{"compound": "orthorhombic BaZnOS", "space_group": "Pca21", "method": "r²SCAN", "bulk over shear modulus": 1.53, "longitudinal sound speed [km/s]": 4.13, "transverse sound speed [km/s]": 2.44, "mean sound speed [km/s]": 2.70, "Debye temperature [K]": 291, "minimum lattice thermal conductivity [W/(m K)]": 0.66}
{"compound": "rhombohedral In2GaCrO6", "space_group": "R3", "method": "r2SCAN+U", "bulk over shear modulus": 2.20, "longitudinal sound speed [km/s]": 6.77, "transverse sound speed [km/s]": 3.60, "mean sound speed [km/s]": 4.02, "Debye temperature [K]": 538, "minimum lattice thermal conductivity [W/(m K)]": 1.6}
{"compound": "Sr2Cu4GeSb3", "space_group": "P-4m2", "method": "r²SCAN", "remark": "metallic, and in good metals electrons carry most of the heat", "bulk over shear modulus": 2.54, "longitudinal sound speed [km/s]": 3.99, "transverse sound speed [km/s]": 2.02, "mean sound speed [km/s]": 2.27, "Debye temperature [K]": 244, "minimum lattice thermal conductivity [W/(m K)]": 0.58}
{"compound": "SrMg2AuSn", "space_group": "I4mm", "method": "r²SCAN", "remark": "metallic, and in good metals electrons carry most of the heat", "bulk over shear modulus": 2.09, "longitudinal sound speed [km/s]": 3.76, "transverse sound speed [km/s]": 2.03, "mean sound speed [km/s]": 2.27, "Debye temperature [K]": 229, "minimum lattice thermal conductivity [W/(m K)]": 0.50}
{"compound": "rhombohedral Sc4Ni2RhGa", "space_group": "R-3m", "method": "r²SCAN", "remark": "metallic, and in good metals electrons carry most of the heat", "bulk over shear modulus": 2.20, "longitudinal sound speed [km/s]": 5.57, "transverse sound speed [km/s]": 2.96, "mean sound speed [km/s]": 3.31, "Debye temperature [K]": 386, "minimum lattice thermal conductivity [W/(m K)]": 0.98}
{"compound": "BaMg2Bi2", "space_group": "P-3m1", "method": "r2SCAN+rVV10", "bulk over shear modulus": 1.48, "longitudinal sound speed [km/s]": 3.43, "transverse sound speed [km/s]": 2.05, "mean sound speed [km/s]": 2.26, "Debye temperature [K]": 208, "minimum lattice thermal conductivity [W/(m K)]": 0.40}
{"compound": "monoclinic Nb2NiS6", "space_group": "C2/m", "method": "r2SCAN+rVV10", "bulk over shear modulus": 1.75, "longitudinal sound speed [km/s]": 4.40, "transverse sound speed [km/s]": 2.51, "mean sound speed [km/s]": 2.78, "Debye temperature [K]": 311, "minimum lattice thermal conductivity [W/(m K)]": 0.74}
{"compound": "SrCo2B2", "space_group": "I4/mmm", "method": "r²SCAN", "remark": "metallic, and in good metals electrons carry most of the heat", "bulk over shear modulus": 1.46, "longitudinal sound speed [km/s]": 6.17, "transverse sound speed [km/s]": 3.69, "mean sound speed [km/s]": 4.08, "Debye temperature [K]": 509, "minimum lattice thermal conductivity [W/(m K)]": 1.3}
{"compound": "tetragonal ordered Cs0.25K0.25Na0.5Li3SiO4", "space_group": "I4/m", "method": "r²SCAN", "bulk over shear modulus": 1.68, "longitudinal sound speed [km/s]": 6.71, "transverse sound speed [km/s]": 3.86, "mean sound speed [km/s]": 4.29, "Debye temperature [K]": 580, "minimum lattice thermal conductivity [W/(m K)]": 1.7}
{"compound": "rhombohedral Ba2Cu3", "space_group": "R-3m", "method": "r²SCAN", "remark": "metallic, and in good metals electrons carry most of the heat", "bulk over shear modulus": 2.16, "longitudinal sound speed [km/s]": 3.04, "transverse sound speed [km/s]": 1.62, "mean sound speed [km/s]": 1.81, "Debye temperature [K]": 176, "minimum lattice thermal conductivity [W/(m K)]": 0.37}
{"compound": "C20H22CdN8O6", "space_group": "P-1", "method": "r2SCAN+rVV10", "bulk over shear modulus": 2.37, "longitudinal sound speed [km/s]": 3.55, "transverse sound speed [km/s]": 1.84, "mean sound speed [km/s]": 2.06, "Debye temperature [K]": 290, "minimum lattice thermal conductivity [W/(m K)]": 0.90}
{"compound": "monoclinic BaCuFeF7", "space_group": "Cc", "method": "r2SCAN+U", "bulk over shear modulus": 2.34, "longitudinal sound speed [km/s]": 4.58, "transverse sound speed [km/s]": 2.39, "mean sound speed [km/s]": 2.68, "Debye temperature [K]": 337, "minimum lattice thermal conductivity [W/(m K)]": 0.93}
{"compound": "orthorhombic YPd4Al", "space_group": "Cmmm", "method": "r²SCAN", "remark": "metallic, and in good metals electrons carry most of the heat", "bulk over shear modulus": 2.96, "longitudinal sound speed [km/s]": 4.90, "transverse sound speed [km/s]": 2.36, "mean sound speed [km/s]": 2.66, "Debye temperature [K]": 306, "minimum lattice thermal conductivity [W/(m K)]": 0.80}
{"compound": "WRhPt2", "space_group": "Pmmn", "method": "r²SCAN", "remark": "metallic, and in good metals electrons carry most of the heat", "bulk over shear modulus": 2.82, "longitudinal sound speed [km/s]": 4.88, "transverse sound speed [km/s]": 2.39, "mean sound speed [km/s]": 2.69, "Debye temperature [K]": 326, "minimum lattice thermal conductivity [W/(m K)]": 0.89}
{"compound": "orthorhombic YGe2", "space_group": "Cmcm", "method": "r²SCAN", "remark": "metallic, and in good metals electrons carry most of the heat", "bulk over shear modulus": 1.58, "longitudinal sound speed [km/s]": 4.91, "transverse sound speed [km/s]": 2.88, "mean sound speed [km/s]": 3.19, "Debye temperature [K]": 341, "minimum lattice thermal conductivity [W/(m K)]": 0.77}
{"compound": "monoclinic Cu2P3O10", "space_group": "P21/m", "method": "r²SCAN", "bulk over shear modulus": 2.09, "longitudinal sound speed [km/s]": 6.44, "transverse sound speed [km/s]": 3.49, "mean sound speed [km/s]": 3.89, "Debye temperature [K]": 518, "minimum lattice thermal conductivity [W/(m K)]": 1.5}
{"compound": "monoclinic ScW2Mo8", "space_group": "C2/m", "method": "r²SCAN", "remark": "metallic, and in good metals electrons carry most of the heat", "bulk over shear modulus": 2.16, "longitudinal sound speed [km/s]": 5.93, "transverse sound speed [km/s]": 3.17, "mean sound speed [km/s]": 3.54, "Debye temperature [K]": 418, "minimum lattice thermal conductivity [W/(m K)]": 1.1}
{"compound": "rhombohedral Y8CO4N3", "space_group": "R-3m", "method": "r²SCAN", "remark": "metallic, and in good metals electrons carry most of the heat", "bulk over shear modulus": 1.43, "longitudinal sound speed [km/s]": 7.16, "transverse sound speed [km/s]": 4.31, "mean sound speed [km/s]": 4.76, "Debye temperature [K]": 582, "minimum lattice thermal conductivity [W/(m K)]": 1.5}
{"compound": "BaMg11Ag", "space_group": "C2/m", "method": "r²SCAN", "remark": "metallic, and in good metals electrons carry most of the heat", "bulk over shear modulus": 1.81, "longitudinal sound speed [km/s]": 4.89, "transverse sound speed [km/s]": 2.76, "mean sound speed [km/s]": 3.07, "Debye temperature [K]": 315, "minimum lattice thermal conductivity [W/(m K)]": 0.69}
{"compound": "monoclinic Sr2Mn(PO4)(P2O7)", "space_group": "P21/c", "method": "r2SCAN+U", "bulk over shear modulus": 1.62, "longitudinal sound speed [km/s]": 5.67, "transverse sound speed [km/s]": 3.30, "mean sound speed [km/s]": 3.66, "Debye temperature [K]": 468, "minimum lattice thermal conductivity [W/(m K)]": 1.3}
{"compound": "monoclinic V2Mo8Al", "space_group": "C2/m", "method": "r²SCAN", "remark": "metallic, and in good metals electrons carry most of the heat", "bulk over shear modulus": 2.54, "longitudinal sound speed [km/s]": 6.37, "transverse sound speed [km/s]": 3.24, "mean sound speed [km/s]": 3.63, "Debye temperature [K]": 438, "minimum lattice thermal conductivity [W/(m K)]": 1.2}
{"compound": "defect chalcopyrite HgAl2Se4", "space_group": "I-4", "method": "r²SCAN", "bulk over shear modulus": 1.82, "longitudinal sound speed [km/s]": 3.58, "transverse sound speed [km/s]": 2.02, "mean sound speed [km/s]": 2.24, "Debye temperature [K]": 225, "minimum lattice thermal conductivity [W/(m K)]": 0.48}
{"compound": "cubic Li3GaN2", "space_group": "Ia-3", "method": "r²SCAN", "bulk over shear modulus": 1.12, "longitudinal sound speed [km/s]": 8.12, "transverse sound speed [km/s]": 5.19, "mean sound speed [km/s]": 5.70, "Debye temperature [K]": 813, "minimum lattice thermal conductivity [W/(m K)]": 2.4}
{"compound": "orthorhombic Y5Ir2In4", "space_group": "Pbam", "method": "r²SCAN", "remark": "metallic, and in good metals electrons carry most of the heat", "bulk over shear modulus": 1.90, "longitudinal sound speed [km/s]": 4.03, "transverse sound speed [km/s]": 2.24, "mean sound speed [km/s]": 2.50, "Debye temperature [K]": 257, "minimum lattice thermal conductivity [W/(m K)]": 0.57}